First-principles data

r2SCAN+rVV10 run on BaSr2As4 (Fdd2, no. 43) finished: 1D u_rms(Ba) at 0 K = 0.040 Å, 1D u_rms(Sr) at 0 K = 0.045 Å, 1D u_rms(As) at 0 K = 0.046 Å
HSE06+SOC run on half-Heusler ScPdBi (F-43m), holes finished: S (600 K, doping 1e+18 cm⁻³) = 41 μV K⁻¹, S (600 K, doping 1e+19 cm⁻³) = 146 μV K⁻¹, S (600 K, doping 1e+20 cm⁻³) = 141 μV K⁻¹, S (600 K, doping 1e+21 cm⁻³) = 42 μV K⁻¹
DD-RSH-CAM run on BiIn2Se4 (P4/nnc, no. 126), bromine substitutional on selenium finished: (+/−) CTL above the VBM = 2.01 eV, (+/−) CTL below the CBM = 0.50 eV
r2SCAN+rVV10 with HSE06 band edges run on Cd4Te3S (Pmm2), Tm on Cd's site, site 1b at 0 0.5 0.06, in the growth that favours it most finished: E_form at the VBM (q = +1) = 0.61 eV, E_form at the VBM (q = 0) = 1.94 eV
HSEsol run on rocksaline MgMoN2 finished: formation energy = -1.1 eV per atom
r²SCAN run on AcBeThN3 (P21/m, no. 11) finished: E above hull = 17 meV atom⁻¹, crystal binding energy relative to isolated atoms = 6.07 eV per atom, calculated density = 8.80 g/cm³, spin-orbit-corrected formation energy per atom = -1.468 eV per atom
r²SCAN run on V2Ni8As (C2/m, no. 12) finished: V 3d PDOS at E_F (states/eV/V atom) = 1.28, Ni 3d PDOS at E_F (states/eV/Ni atom) = 0.77, As 4s PDOS at E_F (states/eV/As atom) = 0.059, As 4p PDOS at E_F (states/eV/As atom) = 0.31
r²SCAN run on TlLa3O6 (Cmc21, no. 36) finished: E above hull = 0.0 meV atom⁻¹, crystal binding energy relative to isolated atoms = 6.07 eV per atom, calculated density = 7.15 g/cm³, spin-orbit-corrected formation energy per atom = -2.975 eV per atom